Calculated properties

Within DFT (r2SCAN), the (30-31) surface of HoAl3 in P63/mmc is found to have an E_vac − E_F of 3.86 eV.
The (010) surface of ScNb2B4 in Immm (8.4 Å film) was studied in DFT-PBEsol, where its E_vac − E_F equals 4.25 eV.